Simulation summary

When tetragonal Co5Mn2SiB2 (P4/mbm) is calculated with r2SCAN, the volume dependence of the magnetic moment, ∂ln m/∂ln V is 0.64 and the bulk modulus is 234 GPa.